Compound & Symmetry & Theory & Result \\
\hline
IrNi3Pt4 & I4/mmm & r2SCAN & C11 356 GPa; C12 205 GPa; C13 195 GPa; C33 347 GPa; C44 137 GPa; C66 133 GPa \\
Sc3Y4 & I4/mmm & r2SCAN & C11 77.5 GPa; C12 13.9 GPa; C13 39.0 GPa; C33 59.0 GPa; C44 39.6 GPa; C66 28.1 GPa \\
Ni5O24P6Te & R3 & r²SCAN+U & C15 0.7 GPa \\
BSe & R3m & r²SCAN+rVV10 & C11 266 GPa; C12 39.6 GPa; C13 6.6 GPa; C33 34.1 GPa; C44 9.4 GPa; C14 2.5 GPa \\
Rh3Pt4 & Immm & r2SCAN & C44 125 GPa; C55 77.2 GPa; C66 126 GPa \\
La3CoO6 & Cmc21 & r²SCAN+U and HSE06 & C11 179 GPa; C12 69.3 GPa; C13 87.9 GPa; C22 178 GPa; C23 83.1 GPa; C33 227 GPa \\
triclinic NbO3Rb & - & r2SCAN & C11 118 GPa; C12 36.6 GPa; C13 36.1 GPa; C22 61.3 GPa; C23 26.1 GPa; C33 74.9 GPa \\
half-Heusler BiLuNi & - & r2SCAN & C11 185 GPa; C12 47.2 GPa; C44 52.4 GPa \\
CoPd2 & Immm & r2SCAN & C11 316 GPa; C12 126 GPa; C13 88.2 GPa; C22 232 GPa; C23 168 GPa; C33 256 GPa \\
KHg & P-1 & r2SCAN & C44 6.9 GPa; C55 4.7 GPa; C66 4.0 GPa; C14 -1.3 GPa; C15 1.7 GPa; C16 -0.2 GPa \\
In2ScZr & P4/mmm & r2SCAN & C11 139 GPa; C12 49.4 GPa; C13 64.5 GPa; C33 130 GPa; C44 70.7 GPa; C66 41.8 GPa \\
As3La8Sb3 & C2 & r²SCAN+rVV10 & C46 -2.3 GPa \\